- lead selenohypodiphosphate (Pb₂P₂Se₆) (P2₁/c): r²SCAN+rVV10 conduction-band effective mass 0.58 m_0
- SnGa₂MgAs₄ (I4̄): r²SCAN+rVV10 volumetric mass density 4.88 g cm⁻³, formation energy with respect to competing phases 20 meV per atom, energy of cohesion 3.35 eV atom⁻¹
- Ca3FeRhO6 (R-3c), at 300 K: r²SCAN+U 3rd-order/2nd-order force ratio in percent for thermal displacements with classical statistics 15, four-phonon percentage of the total scattering rate of heat-carrying phonons 8, coherence contribution to lattice thermal conductivity in percent 18
- TaZr₂Mg₃N₆ (C2/m): r²SCAN bulk modulus K 203 GPa
- CoPuC₂ (Amm2): r²SCAN N(EF) 0.32 per eV per atom
- Ba4Nb2TeO12 (R3m), Ba vacancy, site 3a at 0 0 0.15, in the growth that favours it most: r²SCAN with HSE06 band edges formation energy at the VBM for charge state +2 1.81 eV, formation energy at the VBM for charge state +1 2.83 eV, formation energy at the VBM for charge state -1 4.89 eV, formation energy at the VBM for charge state -2 5.93 eV
- Mo₂BaO₆ (Cmce): r²SCAN magnetic moment per atom 0.00 μ_B/atom
- alluaudite-type AgCo₃H₂P₃O₁₂: r²SCAN+U main component Vzz of the EFG tensor at Ag 7.82 ×10²¹ V/m², (Vxx − Vyy)/Vzz at the Ag site 0.65, main component Vzz of the EFG tensor at H 1.48 ×10²¹ V/m², (Vxx − Vyy)/Vzz at the H site 0.31, size of the H NMR quadrupolar coupling CQ 0.102 MHz, highest H NQR frequency 0.085 MHz
- Sn₃AuPd₄Ba₂ (P4̄m2): r²SCAN average volume of barium atoms by Bader partitioning 26.0 Å³, average volume of palladium atoms by Bader partitioning 23.3 Å³, average volume of gold atoms by Bader partitioning 24.9 Å³, average volume of tin atoms by Bader partitioning 23.8 Å³
- BaSr2Y2Cu2PtO10 (Cm): r²SCAN+U mean atomic volume 13.8 A^3/atom
- RbCu2BrCl2 (P21/m): r²SCAN+rVV10 shifted to the HSE06 gap n∞ 1.85, electronic part of the relative permittivity (εel) 3.44, refractive index n (λ = 589 nm) 1.90, static electronic birefringence 0.018, optical birefringence at 589 nm 0.022, Abbe number (νd) 27
- AgLaBaTeSe₂ (Cmcm): r²SCAN+rVV10 mean atomic volume 31.4 A^3/atom